Simulation summary

We ran r²SCAN+rVV10 with HSE06 band edges on a ZnTe(110)/monoclinic HfO2(10-1) stack and found that its VBO (ZnTe − HfO2) is 2.33 eV and its CBO (ZnTe − HfO2) is -1.30 eV.